Compound & Symmetry & Functional & Calculated direct band gap with SOC [eV] \\
\hline
LiCaTa2O6F & Imma & r2SCAN & 4.42 \\
Zr2Pt2AlSb & I-42d & r2SCAN & 1.11 \\
Ca$_{3}$BiP & P4/mbm & r2SCAN+rVV10 & 0.50 \\
KNa2SbCl6 & R3 & r2SCAN+rVV10 & 3.73 \\